RbTl2InBr4 (P2/m); DFT-r2SCAN; conventional cell volume (8 atoms) 304.8 Å³
HfZr2TiO8 (Amm2); MACE-MPA-0 (machine-learned potential); cell volume (24 atoms) 272.0 Å³